1. NaCo2F6 (space group C2/m): r2SCAN+U shifted to the HSE06 gap energy at which direct absorption first reaches 10 per micrometre 0.47 eV
2. La2InSn (space group Imma, No. 74): r²SCAN mean atomic volume 30.2 Å³/atom
3. ZnNi9O10 (space group P-1, No. 2): r2SCAN+U energy above the hull (EAH) 13 meV atom⁻¹, D_calc 6.80 g/cm³
4. bilayer with Bi2Te3 on top of HfNBr: r2SCAN+rVV10 binding energy per unit area 13.2 meV Å⁻², separation between the two sheets 3.58 Å, potential step due to the interface dipole 0.0938 eV
5. HfV6Rh (space group P1): r²SCAN mean atomic volume 14.4 Å³/atom
6. melt-quenched amorphous B0.54Si0.46O1.73: r2SCAN+rVV10 (remark: a learned potential made the glass) constant-volume specific heat (harmonic approximation, 100 K) 0.306 J g⁻¹ K⁻¹, constant-volume specific heat (harmonic approximation, 150 K) 0.454 J g⁻¹ K⁻¹, constant-volume specific heat (harmonic approximation, 200 K) 0.584 J g⁻¹ K⁻¹, constant-volume specific heat (harmonic approximation, 250 K) 0.699 J g⁻¹ K⁻¹, constant-volume specific heat (harmonic approximation, 300 K) 0.800 J g⁻¹ K⁻¹, constant-volume specific heat (harmonic approximation, 400 K) 0.962 J g⁻¹ K⁻¹
7. Ge8VAs7Te20 (space group Cm, No. 8): r2SCAN+rVV10 mean atomic volume 27.3 Å³/atom
8. In2BiSbS6 (space group Pmn2_1, No. 31): DSH calculated band gap 2.40 eV
9. 4H-carborundum (space group P6_3mc, No. 186), complex of interstitial H and a Be-on-Si substitution: HSE E_b for (Be(Si)–H(i))[0] formed from Be(Si)[1-] + H(i)[1+] (> 0 is attractive) 2.12 eV, E_b for (Be(Si)–H(i))[1-] formed from Be(Si)[2-] + H(i)[1+] (> 0 is attractive) 3.02 eV
10. Ga2AlN3 (space group Cmc2_1, No. 36), carriers: holes: full matrix elements in PBEsol, on HSE06's bands hole mobility calculated with full matrix elements 40 cm² V⁻¹ s⁻¹
11. Rb8At3Br4 (space group C2/m): r2SCAN+rVV10 energy above the hull (EAH) 48 meV atom⁻¹, D_calc 3.68 g/cm³, formation energy with SOC -1.569 eV per atom
12. IrTaO4 (space group I4_1md, No. 109): r²SCAN refractive index for light polarized perpendicular to the c axis 2.784, refractive index for light polarized along the c axis 2.804